Computed values

PBEsol+DMFT run on IrNiSi in #129, pressurized to 1.5 GPa finished: electronic heat capacity coefficient γ = 7.188 mJ/(mol K²)
r2SCAN run on Pt5Te4 in P21/c finished: energy above hull = 4 meV/atom, cohesive energy = 4.50 eV/atom, states at Fermi level = 0.33 per eV per atom, unenhanced Sommerfeld coefficient = 6.93 mJ/(mol K²), density = 12.55 g/cm³, formation energy with spin-orbit coupling = -0.298 eV/atom
r2SCAN run on Ca6RhAg2 in #189 finished: energy above hull = 0.0 meV/atom, cohesive energy = 2.92 eV/atom, states at Fermi level = 0.45 per eV per atom, unenhanced Sommerfeld coefficient = 9.45 mJ/(mol K²), density = 3.63 g/cm³
r2SCAN+rVV10 run on Ag5Ge2Te7 in #5 finished: energy above hull = 14 meV/atom, cohesive energy = 3.01 eV/atom, states at Fermi level = 0.40 per eV per atom, unenhanced Sommerfeld coefficient = 13.2 mJ/(mol K²), density = 6.13 g/cm³, formation energy with spin-orbit coupling = -0.049 eV/atom
r2SCAN run on Ru5Pt in #189 finished: energy above hull = 19 meV/atom, cohesive energy = 6.19 eV/atom, states at Fermi level = 0.73 per eV per atom, unenhanced Sommerfeld coefficient = 10.38 mJ/(mol K²), density = 14.09 g/cm³, formation energy with spin-orbit coupling = 0.006 eV/atom
r2SCAN run on Mn2C in Pnnm finished: energy above hull = 0.0 meV/atom, cohesive energy = 4.77 eV/atom, states at Fermi level = 0.45 per eV per atom, unenhanced Sommerfeld coefficient = 3.18 mJ/(mol K²), density = 6.39 g/cm³
r2SCAN run on Ni3Sn4 in #12 finished: vibrational entropy (50 K) = 26.6 J/(mol K), vibrational entropy (100 K) = 91.0 J/(mol K), vibrational entropy (200 K) = 190.4 J/(mol K), vibrational entropy (298 K) = 255.5 J/(mol K), vibrational entropy (600 K) = 375.2 J/(mol K), vibrational entropy (1000 K) = 463.4 J/(mol K) [lab value: standard entropy 257.9 J/(mol K) (δ, 298 K)]
PET-OMAD-S (machine-learned potential) run on CaMgSn in P4/nmm finished: lowest optical phonon at the zone centre (negative if imaginary) = 79.51 cm⁻¹, mean linear thermal expansion coefficient at 300 K = 20.11 10⁻⁶/K, thermal expansion coefficient across the c axis at 300 K = 21.92 10⁻⁶/K, thermal expansion coefficient along the c axis at 300 K = 16.47 10⁻⁶/K, mean Grüneisen parameter at 300 K = 1.605, heat capacity at constant pressure at 300 K = 73.41 J/(mol K)
r2SCAN+rVV10 run on amorphous Si0.8Al0.2O0.407N0.996 (remark: a learned potential made the glass) finished: vibrational entropy at 300 K = 1.30 k_B per atom, zero-point energy = 107 meV/atom
r2SCAN+rVV10 run on amorphous 42.3Al2O3–20.3B2O3–37.4SiO2 (mol%) (remark: a learned potential made the glass) finished: vibrational entropy at 300 K = 1.62 k_B per atom, zero-point energy = 104 meV/atom
PBEsol+DMFT run on RuIr5 in #65 finished: electronic heat capacity coefficient γ = 13.062 mJ/(mol K²)
r2SCAN run on ordered ZrIn0.5Al0.5 in #123 finished: energy above hull = 19 meV/atom, cohesive energy = 4.81 eV/atom, states at Fermi level = 0.67 per eV per atom, unenhanced Sommerfeld coefficient = 3.16 mJ/(mol K²), density = 6.54 g/cm³
r2SCAN run on NdCuAl in #189 finished: energy above hull = 0.0 meV/atom, states at Fermi level = 0.63 per eV per atom, unenhanced Sommerfeld coefficient = 4.44 mJ/(mol K²), density = 6.36 g/cm³
r2SCAN+rVV10 run on Cs3Ge2S4 in C2/c finished: energy above hull = 177 meV/atom, cohesive energy = 3.45 eV/atom, states at Fermi level = 0.39 per eV per atom, unenhanced Sommerfeld coefficient = 8.19 mJ/(mol K²), density = 3.58 g/cm³
PBEsol+DMFT run on NbO in #221, -1% uniaxial strain parallel to [111] finished: electronic heat capacity coefficient γ = 2.536 mJ/(mol K²) [lab value: unstrained NbO (ordered defect NaCl, Pm-3m): Sommerfeld coefficient 2.48 mJ/(mol K²)]
PET-OMAD-S (machine-learned potential) run on ZnCd2SeTe2 in #156 finished: lowest optical phonon at the zone centre (negative if imaginary) = 28.71 cm⁻¹, mean linear thermal expansion coefficient at 300 K = 7.466 10⁻⁶/K, mean Grüneisen parameter at 300 K = 0.746, heat capacity at constant pressure at 300 K = 145.98 J/(mol K), entropy at 298.15 K = 268.02 J/(mol K)
r2SCAN run on MnPd8Bi2 in #71 finished: energy above hull = 15 meV/atom, cohesive energy = 3.98 eV/atom, states at Fermi level = 0.33 per eV per atom, unenhanced Sommerfeld coefficient = 8.6 mJ/(mol K²), density = 11.56 g/cm³, formation energy with spin-orbit coupling = -0.250 eV/atom
PBEsol+DMFT run on Co2Ni2GeSi in #99 finished: electronic heat capacity coefficient γ = 24.192 mJ/(mol K²)
r2SCAN run on ScZrNiRu in #47 finished: energy above hull = 53 meV/atom, cohesive energy = 5.71 eV/atom, states at Fermi level = 0.65 per eV per atom, unenhanced Sommerfeld coefficient = 6.12 mJ/(mol K²), density = 7.47 g/cm³
r2SCAN run on ScInAl in #187 finished: energy above hull = 86 meV/atom, cohesive energy = 3.75 eV/atom, states at Fermi level = 0.39 per eV per atom, unenhanced Sommerfeld coefficient = 2.76 mJ/(mol K²), density = 5.08 g/cm³
PBEsol+DMFT run on Ti2SSeTe2 in #6 finished: electronic heat capacity coefficient γ = 5.826 mJ/(mol K²)
r2SCAN, harmonic, at constant volume run on rock-salt NaF finished: harmonic heat capacity at 298 K by r2SCAN = 44.6 J/(mol K) [lab value: heat capacity 46.8 J/(mol K) (298 K)]
r2SCAN run on CaRuSb in #129 finished: energy above hull = 113 meV/atom, cohesive energy = 4.27 eV/atom, states at Fermi level = 0.64 per eV per atom, unenhanced Sommerfeld coefficient = 4.50 mJ/(mol K²), density = 6.34 g/cm³, formation energy with spin-orbit coupling = -0.625 eV/atom
r2SCAN+rVV10 run on BaLa5Se6 in #12 finished: energy above hull = 28 meV/atom, cohesive energy = 5.56 eV/atom, states at Fermi level = 0.54 per eV per atom, unenhanced Sommerfeld coefficient = 15.4 mJ/(mol K²), density = 6.21 g/cm³